With HSE06 hybrid DFT, we obtain for barium aluminum tantalate in #225 a calculated band gap of 5.23 eV. Calculations on zirconium pyroarsenate in #58 with HSE06 hybrid DFT yield a calculated band gap of 5.58 eV. Calculations on BeZn2CdSeTe3 in #8 with SG4 yield a calculated band gap of 0.96 eV. With r2SCAN+rVV10, we obtain for CsKCd2SPo2 in #8 ((001) biaxial strain, ε = +1.2%) a calculated band gap of 1.44 eV.